{"compound": "SrAgAl3", "space_group": "I4mm, #107", "method": "r²SCAN", "number of electrons in occupied 4d states per Ag atom": 9.8, "DOS-weighted average of E − E_F over occupied Ag 4d states [eV]": -5.58, "number of electrons in occupied 3p states per Al atom": 2.4, "DOS-weighted average of E − E_F over occupied Al 3p states [eV]": -2.75}
{"compound": "barium disilicide", "space_group": "P4332, #212", "system": "Ti incorporated on the Ba sublattice, 1 in 8", "method": "PBEsol+SOC", "cell spin magnetic moment [μB]": 1.936, "largest atomic spin magnetic moment [μB]": 1.104, "largest orbital moment magnitude on any atom [μB]": 0.032}